formula  symmetry  method  remark  result
CaCoS2O8  C2/m, monoclinic  DFT-PBEsol  other calculations of this phase find no net moment  magnetic moment 3.0 μB per formula unit
ZnRh2Se4  Fd-3m, cubic  DFT (r2SCAN)  -  net magnetic moment 0.00 μB per formula unit
Li2Ca3Pr3Zn4  P4/mmm, tetragonal  DFT (r2SCAN)  4f moments left out; the magnetic order is undecided  net moment 0.26 μB/formula unit
MgMn2Pt9  P4/mmm, tetragonal  DFT-PBEsol  other calculations of this phase find no net moment  net moment 7.91 μB/formula unit
Mn3Mg2STe4  R3m, rhombohedral  AK13  not the ground state  net moment per formula unit 15.0 μB
CuGeSiP3  Cm, monoclinic  DFT (LDA)  -  total spin moment 0.00 μB per formula unit
MnAu2Ag6  P-1, triclinic  DFT (r2SCAN)  another spin order may be lower  total magnetic moment 4.49 μB/formula unit
MnNi2  Cm, monoclinic  optPBE-vdW  -  total magnetization 0.00 μB per formula unit
AgCrSi2O6  C2/c, monoclinic  DFT (r2SCAN)  -  total spin moment 3.0 μB/formula unit
SmVO4  I41/amd  DFT (r2SCAN)  4f moments left out  net magnetic moment 0.00 μB per formula unit
Tl8Al4Si2Te3Se11  P1, triclinic  r²SCAN+rVV10  -  magnetic moment 0.00 μB/formula unit
LuZrH3  R-3m, rhombohedral  DFT (r2SCAN)  -  magnetic moment 0.00 μB per formula unit
AuBe5-type ZrNi5  F-43m, cubic  DFT-PBEsol  -  magnetic moment per formula unit 0.30 μB
HfFe2Si2  Pbcm, orthorhombic  DFT (r2SCAN)  -  net magnetic moment 0.00 μB/formula unit
Sr4Co6MoO16  Fmm2, orthorhombic  PBE+U  -  net magnetic moment 0.00 μB/formula unit
EuRuSi  P4/nmm, tetragonal  DFT (r2SCAN)  -  net moment 7.15 μB/formula unit